Formula  Symmetry  Functional  n_max − n_min  Refractive index (RI)
LaAlN₂  P3₁21  r²SCAN, of the electrons alone, at long wavelengths  0.071  2.493
La3AlO6  Cmc21  r²SCAN, of the electrons alone, at long wavelengths  0.016  1.976
Sr₃Ta₂O₈  R3̄m  r²SCANh, of the electrons alone, at long wavelengths  0.032  1.800
Cu4HfTe4  I-42m  r²SCAN, of the electrons alone, at long wavelengths  0.029  3.102
Na2MnSiO4  Pc  HSE06, on the structure from r²SCAN, of the electrons alone, at long wavelengths  0.021  1.605
monoclinic AlNbO4  C2/m  r²SCAN, of the electrons alone, at long wavelengths  0.120  1.974
Zn2I5Cl  C2/c  r²SCANh, of the electrons alone, at long wavelengths  0.610  2.007
Ca₂MoO₅  C2  r²SCANh, of the electrons alone, at long wavelengths  0.130  1.844
La4ScGaAl2O12  R-3  r²SCAN, of the electrons alone, at long wavelengths  0.045  2.129
LaTaO₄  P2/c  r²SCAN, of the electrons alone, at long wavelengths  0.115  2.083